First-principles data

Calculations on BiGeTe3 (#162) with hybrid DFT (HSE06) yield a V/N of 36.5 A^3/atom. With DFT (r2SCAN), we obtain for a Zn_Ge center in Mn2Ge (#194) (1 in 12) a substitution energy of 0.32 eV. With GFN1-xTB (tight binding), we obtain for TiPt4S3Se7 (#156) (remark: doubtful: it relaxed to a cell whose proportions differ from the given one's by over 8%; without LO-TO splitting) a maximum zone-center phonon frequency (no LO-TO splitting) of 280 cm⁻¹. Calculations on Ca3Rh3Zn8 (#71) with DFT (r2SCAN) yield an unscreened Drude plasma frequency ħω_p of 3.80 eV, an unscreened plasma energy (minimum over polarisation directions) of 2.35 eV, a position of the lowest plasmon resonance of 11.31 eV, a localized surface plasmon resonance quality factor −ε_1/ε_2 at 633 nm of 0.56, a solar absorptivity of the opaque material of 31 % and a light transmittance τ_v of a 10 nm layer of 27 %.